L21 AlCu₂Hf / PBEsol / elastic constant C44: 75.65 GPa / Poisson's ratio (Hill average): 0.333 / longitudinal speed of sound in a polycrystal: 4.797 km/s / transverse speed of sound in a polycrystal: 2.399 km/s / elastic Debye temperature: 329.2 K